Calculated properties

With DFT (r2SCAN), we obtain for tetragonal Cu2 La2 O2 S1 Te1 (P4mm, No. 99) an electron density of states mass of 0.83 m_e, an effective density of conduction states at 300 K of 1.9e+19 per cm³, a distance to the next conduction band of 0.17 eV, a hole mass of 0.70 m_e, a hole density of states mass of 2.0 m_e and an effective density of valence states at 300 K of 7.3e+19 per cm³.
Calculations on CsSbSe2 (P21/c) with r²SCAN+rVV10 yield an electron density of states mass of 0.87 m_e, an effective density of conduction states at 300 K of 2e+19 per cm³, a distance to the next conduction band of 0.57 eV, a hole mass of 1.3 m_e, a hole density of states mass of 2.3 m_e and an effective density of valence states at 300 K of 8.8e+19 per cm³.
With r²SCAN+rVV10, we obtain for monoclinic Ag3 Cl6 Gd1 (C2, No. 5) an electron density of states mass of 33 m_e, an effective density of conduction states at 300 K of 4.7e+21 per cm³, a distance to the next conduction band of its spin of 0.06 eV, a distance to the conduction bottom of the other spin of 0.25 eV, a hole mass of 1.7 m_e and a hole density of states mass of 8.4 m_e.
Calculations on rhombohedral Ba10 Cl4 F1 N5 (R-3m, No. 166) with r²SCAN+rVV10 yield an electron density of states mass of 1.5 m_e, an effective density of conduction states at 300 K of 4.6e+19 per cm³, a distance to the next conduction band of 0.09 eV, a hole mass of 3.8 m_e, a hole density of states mass of 5.6 m_e and an effective density of valence states at 300 K of 3.4e+20 per cm³.
With r²SCAN+rVV10, we obtain for cubic Br6 Fr2 Li1 Pu1 (Fm-3m, No. 225) an electron density of states mass of 8.5 m_e, an effective density of conduction states at 300 K of 6.2e+20 per cm³, a distance to the next conduction band of its spin of 0.01 eV, a distance to the conduction bottom of the other spin of 1.67 eV, a hole density of states mass of 24 m_e and an effective density of valence states at 300 K of 3e+21 per cm³.
Calculations on monoclinic CHF₂KO₄S₂ (P2₁/c, No. 14) with r²SCAN+rVV10 yield an electron density of states mass of 8.6 m_e, an effective density of conduction states at 300 K of 6.3e+20 per cm³, a distance to the next conduction band of 0.00 eV, a hole mass of 25 m_e, a hole density of states mass of 18 m_e and an effective density of valence states at 300 K of 1.9e+21 per cm³.
Calculations on triclinic C₁₆H₁₄N₄NiO₆S₄ (P-1, No. 2) with r²SCAN+rVV10 yield an electron density of states mass of 4.4 m_e, an effective density of conduction states at 300 K of 2.3e+20 per cm³, a distance to the next conduction band of 0.02 eV, a hole mass of 19 m_e, a hole density of states mass of 11 m_e and an effective density of valence states at 300 K of 9.4e+20 per cm³.
With r²SCAN+rVV10, we obtain for monoclinic C₁₅H₁₈NOP (P2₁, No. 4) an electron density of states mass of 6.0 m_e, an effective density of conduction states at 300 K of 3.7e+20 per cm³, a distance to the next conduction band of 0.07 eV, a hole mass of 5.8 m_e, a hole density of states mass of 4.9 m_e and an effective density of valence states at 300 K of 2.8e+20 per cm³.